DFT results

compound; symmetry; functional; remark; result
ordered Mg₀.₂Hg₀.₈Se; I4̄m2, no. 119; r2SCAN + spin-orbit coupling; The undoped crystal's own electrons and holes change the coefficient by 10 μV/K or more up to 10¹⁹ per cm³ at 300 K, up to 10²⁰ at 600 K and up to 10²⁰ at 900 K, and the second set's often at heavier doping and lower temperature too. Those values, of which some even have their sign reversed, hang on the gap, and on giving electrons and holes the same relaxation time. r2SCAN can close a real gap. HSE06 gives these bands a gap of 0.32 eV; "undoped Seebeck coefficient α at 300 K (scattering rate ∝ DOS) -52 uV/K; undoped Seebeck coefficient α at 600 K (scattering rate ∝ DOS) -34 uV/K; undoped Seebeck coefficient α at 900 K (scattering rate ∝ DOS) -30 uV/K"
B₆C; R3̄m, no. 166; r2SCAN + spin-orbit coupling; The undoped crystal's own electrons and holes change the coefficient by 10 μV/K or more up to 10²¹ per cm³ at 300 K, up to 10²¹ at 600 K and up to 10²¹ at 900 K, and the second set's often at heavier doping and lower temperature too. Those values hang on the overlap, and on giving electrons and holes the same relaxation time. r2SCAN can close a real gap; "undoped Seebeck coefficient α at 300 K (scattering rate ∝ DOS) -101 uV/K; undoped Seebeck coefficient α at 600 K (scattering rate ∝ DOS) -95 uV/K; undoped Seebeck coefficient α at 900 K (scattering rate ∝ DOS) -81 uV/K"
LiYbSb; Pnma, no. 62; r2SCAN + spin-orbit coupling; "The undoped crystal's own electrons and holes change the coefficient by 10 μV/K or more up to 10²¹ per cm³ at 300 K, up to 10²¹ at 600 K and up to 10²¹ at 900 K, and the second set's often at heavier doping and lower temperature too. Those values, of which some even have their sign reversed, hang on the overlap, and on giving electrons and holes the same relaxation time. r2SCAN can close a real gap; The holes are so heavy that they may hop rather than move in bands, which the calculation assumes"; "undoped Seebeck coefficient α at 300 K (scattering rate ∝ DOS) -106 uV/K; undoped Seebeck coefficient α at 600 K (scattering rate ∝ DOS) -65 uV/K; undoped Seebeck coefficient α at 900 K (scattering rate ∝ DOS) -44 uV/K"
Cu₃PO₄ (cuprous phosphate); I4̄2m, no. 121; r2SCAN + spin-orbit coupling; The undoped crystal's own electrons and holes change the coefficient by 10 μV/K or more up to 10²¹ per cm³ at 300 K, up to 10²¹ at 600 K and up to 10²¹ at 900 K, and the second set's often at heavier doping and lower temperature too. Those values, of which some even have their sign reversed, hang on the overlap, and on giving electrons and holes the same relaxation time. r2SCAN can close a real gap. HSE06 gives these bands a gap of 1.26 eV; "undoped Seebeck coefficient α at 300 K (scattering rate ∝ DOS) -100 uV/K; undoped Seebeck coefficient α at 600 K (scattering rate ∝ DOS) -70 uV/K; undoped Seebeck coefficient α at 900 K (scattering rate ∝ DOS) -64 uV/K"
ordered Ba₀.₅Sr₀.₅AgSeF; P4mm, no. 99; r2SCAN + spin-orbit coupling; -; undoped Seebeck coefficient α at 900 K (scattering rate ∝ DOS) -844 uV/K
Ba₃Mg₂Cu₂Sb₄; P3̄m1, no. 164; HSE06 + spin-orbit coupling; -; "undoped Seebeck coefficient α at 300 K (scattering rate ∝ DOS) 926 uV/K; undoped Seebeck coefficient α at 600 K (scattering rate ∝ DOS) 465 uV/K; undoped Seebeck coefficient α at 900 K (scattering rate ∝ DOS) 307 uV/K"
TlAgI₂; I4/mcm, no. 140; r2SCAN + spin-orbit coupling; -; undoped Seebeck coefficient α at 900 K (scattering rate ∝ DOS) -834 uV/K